First-principles data

We ran DFT (r2SCAN) on La2NCl3 [Ibam, #72] and found that its volume of the unit cell is 592.8 Å³ and its number of atoms in the cell is 24.